DFT results

Compound; Symmetry; Case; Method; DOS near E_F (about ±0.2 eV) [states/eV per atom]
tetragonal ScB2C2; P4/mbm, tetragonal; at the lattice parameters of YB2C2; LDA; 0.217